Calculated properties

[r2SCAN+rVV10] MnNb2S6 (space group C2/m), at 600 K: median group velocity v_g of the heat carriers in the most thermally resistive direction = 1.6 km s⁻¹, median heat-carrier lifetime in the least thermally conductive direction = 32 ps
[r2SCAN] ScNi₂RuC (space group P4/mmm): avg. Im ε_inter for λ from 800 to 2500 nm = 20
[r2SCAN+U shifted to the HSE06 gap] Ca3Co(SeO3)4 (space group I41/a): n_∞ = 1.74, electronic part of the relative permittivity (ε_el) = 3.03, 589 nm refractive index = 1.77, long-wavelength refractive-index anisotropy = 0.008, birefringence at 589 nm = 0.010, Abbe number (ν_d) = 39
[r2SCAN+rVV10] In(SeH)Se (space group Pc): main component V_zz of the EFG tensor at In = -10.4 ×10²¹ V/m², asymmetry parameter η of the In EFG tensor = 0.14, modulus of the indium nuclear quadrupole coupling e²Qq/h = 194 MHz, In NQR frequency ν_NQR (highest line) = 32.2 MHz, main component V_zz of the EFG tensor at H = 1.54 ×10²¹ V/m², asymmetry parameter η of the H EFG tensor = 0.12
[r2SCAN+rVV10] Fm-3m Cu(111) on Pmn21 Ag3PS4(100): shortest film–substrate distance = 2.24 angstrom, interfacial dipole energy = -0.0874 eV
[r2SCAN] Zr₃P₂ (space group Pnma): shear modulus of elasticity = 78.1 GPa, Young's modulus = 199 GPa, Poisson's ratio ν = 0.27, theoretical density = 5.94 g cm⁻³, K = 146 GPa, universal anisotropy index (5G_V/G_R + K_V/K_R − 6) = 0.30
[r2SCAN+rVV10] NaAg₂SbBr₈ (space group P2/m): main component V_zz of the EFG tensor at Na = -0.33 ×10²¹ V/m², asymmetry parameter η of the Na EFG tensor = 0.47, modulus of the sodium nuclear quadrupole coupling e²Qq/h = 0.823 MHz, Na NQR frequency ν_NQR (highest line) = 0.426 MHz, main component V_zz of the EFG tensor at Ag = 1.58 ×10²¹ V/m², asymmetry parameter η of the Ag EFG tensor = 0.92
[PBEsol] Ag₃NbSe₃Te (space group R3m): 193 nm extinction coefficient = 1.144